Simulation summary

r2SCAN run on hexagonal BaGa9Rh2 (P6/mmm, no. 191) finished: N(E_F) = 0.15 per eV per atom
r2SCAN run on orthorhombic Cu2HgS2Se2Sn (Fmm2, no. 42), biaxial ε_∥ = +1.6%, (001) plane finished: V/N = 23 Å3/atom
r2SCAN run on tetragonal GaRu5Sc4 (P4/mmm, no. 123) finished: N(E_F) = 0.83 per eV per atom
r2SCAN+rVV10 run on tetragonal Cu4O4SSe (P4/nbm, no. 125) finished: net magnetization = 0.0 μB per atom
r2SCAN+rVV10 run on monoclinic K2LaTe4Y (P2/m, no. 10) finished: density-of-states mass of conduction electrons = 0.90 m_0, effective density of states at the conduction band edge at room temperature = 2.1e+19 cm^-3, ΔE to next CB = 0.05 eV, valence-band hole effective mass = 0.66 m_0, m_dh* = 1.0 m_0, hole effective density of states (Nv) at room temperature = 2.6e+19 cm^-3
PBEsol run on tetragonal ordered Al0.8Ga0.2P (I-4, no. 82), lattice parameters set to Al4GaAs5 values finished: bulk modulus = 51 GPa
r2SCAN with spin–orbit coupling run on triclinic LiH2C5O4 (P-1, no. 2), conduction electrons (remark: The electrons are so heavy that they may hop rather than move in bands, which the calculation assumes) finished: maximum power factor divided by relaxation time at room temperature = 5.8 ×10¹⁰ W/(m K² s), maximum power factor divided by relaxation time at 600 K = 4.1 ×10¹⁰ W/(m K² s), maximum power factor divided by relaxation time at 900 K = 2.9 ×10¹⁰ W/(m K² s)
r2SCAN run on cubic Al2IrPd (Fm-3m, no. 225) finished: average QTAIM atomic volume of Ir = 26.3 Å³, average QTAIM atomic volume of Pd = 19.0 Å³, average QTAIM atomic volume of Al = 5.0 Å³
r2SCAN run on tetragonal CoHf2 (I4/mcm, no. 140) finished: bulk modulus = 131 GPa
r2SCAN run on orthorhombic LaMn2Ni3 (Cmmm, no. 65), (100) surface plane finished: surface energy γ = 1.5 J m⁻²
HSE06 run on Mg3WO6 (R3) finished: computed smallest direct gap = 5.11 eV, density = 5.58 g/cm3, energy above the lowest-energy combination of other phases = 18 meV atom⁻¹
HSE06 run on fergusonite LuNbO4 (C2/c), -1% biaxial strain in the (001) plane finished: longest O–X distance (X = first-shell neighbor) = 1.922 Å, ε_⊥ (normal to the (001) plane) = 0.864 %
r2SCAN run on Hf3SnO8 (P1), temperature: 300 finished: maximum directional lattice thermal conductivity at room temperature from the Boltzmann transport equation with r2SCAN = 7.43 W/m·K, average lattice thermal conductivity κ_L at room temperature without isotope scattering (Boltzmann transport equation, r2SCAN) = 6.88 W/m·K, relative weight of four-phonon processes in the scattering of heat-conducting phonons at room temperature (r2SCAN Boltzmann transport) = 4.0 %, Λ_50 at room temperature (phonon BTE, r2SCAN) = 44.5 nm, r2SCAN-BTE κ_l ∥ a at room temperature = 7.31 W/m·K, κ_L along b at room temperature (r2SCAN, phonon BTE) = 5.99 W/m·K
r2SCAN run on EuScSi2O7 (C2) finished: principal EFG component V_zz at the Sc site = -2.77 ×10²¹ V/m², (V_xx − V_yy)/V_zz at the Sc site = 0.83, modulus of the scandium nuclear quadrupole coupling e²Qq/h = 14.7 MHz, highest ν_NQR(Sc) = 2.93 MHz, principal EFG component V_zz at the Si site = 2.25 ×10²¹ V/m², (V_xx − V_yy)/V_zz at the Si site = 0.48
PBEsol run on monoclinic CaFeLaO6Sn (Pc, no. 7), N substitutional on O (site 6 of 6), substituted fraction x = 1/24 (remark: not the ground state) finished: total spin moment m_s of the cell = 19 μ_B, max. atomic spin moment m_s = 3.869 μ_B
HSE12 run on trigonal Ga2Ir2Sn (P-3m1, no. 164) finished: V/N = 17 Å3/atom